Calculated properties

Formula & Symmetry & System & Functional & Remark & Result \\
\hline
NaLi$_3$Sr$_2$S$_4$ & Cm & - & DFT-r2SCAN & - & atomic volume 21.6 Å³ per atom \\
AgSnSbS$_4$ & Imma & - & HSE06 + SOC & - & S (undoped, 300 K) -422 μV/K; S (undoped, 600 K) -217 μV/K; S (undoped, 900 K) -160 μV/K \\
V2MoO6 & P-31m & +1.2% biaxial strain in the (0001) plane & DFT-HSE06 & - & net magnetic moment μ 0.44 μB/atom \\
Ca$_7$Ni$_{13}$ & P-6m2 & - & DFT-r2SCAN & the magnetic order is undecided & highest magnetic moment on any atom 0.35 μB; magnetization 0.07 T; magnitude of the spin polarization at the Fermi level 23 %; energy of the lowest non-ferromagnetic order relative to the ferromagnetic state 0.0 meV per magnetic atom \\
Ag$_4$Au$_3$Ge & Immm & - & DFT-r2SCAN & - & average partial charge on silver by Bader partitioning 0.14 e; average partial charge on gold by Bader partitioning -0.27 e; average partial charge on germanium by Bader partitioning 0.27 e \\
NaIn(TeO$_3$)$_2$ & Pbca & - & SCAN & - & enthalpy of formation -1.48 eV atom⁻¹ \\
Zr$_4$O$_5$N$_2$ & I4cm & hole-type charge carriers & HSE06 + SOC & - & S at carrier concentration 1e+18 cm⁻³ and T = 300 K 662 μV/K; S at carrier concentration 1e+19 cm⁻³ and T = 300 K 464 μV/K; S at carrier concentration 1e+20 cm⁻³ and T = 300 K 270 μV/K; S at carrier concentration 1e+21 cm⁻³ and T = 300 K 98 μV/K \\
Ga$_3$O$_3$(PO$_4$) & R3m & - & DFT-r2SCAN & signs depend on the cell's orientation & lattice contribution to the linear electro-optic coefficient r$_{13}$ 0.59 pm/V; lattice contribution to the linear electro-optic coefficient r$_{51}$ 0.49 pm/V; lattice contribution to the linear electro-optic coefficient r$_{22}$ 0.40 pm/V; lattice contribution to the linear electro-optic coefficient r$_{33}$ 0.40 pm/V \\
Y$_2$Ni$_3$Ru & R-3m & - & DFT-r2SCAN & - & enthalpy of formation -0.34 eV atom⁻¹ \\
rock-salt MgSe & Fm-3m & Cu on Mg's site & r²SCAN with HSE06 band edges & further charges may be stable & zero-phonon transition energy for electron capture by the q = 0 defect 1.05 eV; lattice reorganization energy λ (e⁻ capture, initial q = 0) 0.43 eV; average phonon energy for electron capture in charge state 0 26 meV; lower bound on the HR factor for electron capture at charge 0 16.3; classical barrier for nonradiative electron capture in the 0 charge state 0.23 eV; photoluminescence peak energy for radiative recombination of a conduction-band electron with the defect in charge state 0 0.63 eV \\
Cs$_2$AuHgCl & P4/nmm & - & r²SCAN+rVV10 & - & convex hull distance ΔE$_{hull}$ 51 meV per atom; cohesion energy 2.55 eV atom⁻¹; ρ 6.23 g/cm3; formation energy E$_f$ calculated with spin–orbit coupling (SOC) -1.050 eV atom⁻¹ \\
Y$_{15}$HfO$_{24}$ & C2 & - & DFT-HSE06 & - & theoretical spin-resolved band gap (one channel) 5.63 eV \\